| compound | space group | theory | absorption of a small sphere in water (400 to 700 nm) [μm²/μm³] | absorption of a small sphere in water (700 to 1350 nm) [μm²/μm³] |
|---|---|---|---|---|
| cubic ZrCo4Ag | F-43m | r²SCAN | 15 | 3.9 |
| monoclinic AgGa5Al4 | C2/m | r²SCAN | 5.6 | 1.7 |
| tetragonal NbFe2Ni | P4/mmm | r²SCAN | 7.7 | 3.1 |
| orthorhombic La4As3O4 | Amm2 | r²SCAN | 5.5 | 3.5 |
| monoclinic La6PSe5 | C2/m | r2SCAN+rVV10 | 19 | 29 |
| tetragonal Sc2ZrZn2 | P4/mbm | r²SCAN | 23 | 5.4 |
| tetragonal Sc2CuAu2ZnAl2 | P-4m2 | r²SCAN | 17 | 4.5 |
| orthorhombic LaAuSi2 | Cmcm | r²SCAN | 16 | 5.1 |
| tetragonal LaYAl | I4mm | r²SCAN | 19 | 5.3 |
| orthorhombic Li4La3Ge4 | Immm | r²SCAN | 12 | 5.6 |
| YO | Fddd | r²SCAN | 33 | 11 |
| tetragonal Ta3VMo4 | P4/mmm | r²SCAN | 12 | 4.2 |